## Al8GeO14 (Pmc21)
r²SCAN with independent particles and HSE06's gap, at long wavelengths results
IPA birefringence Δn(0) in the static limit: 0.003
zero-frequency IPA refractive index n(0): 1.62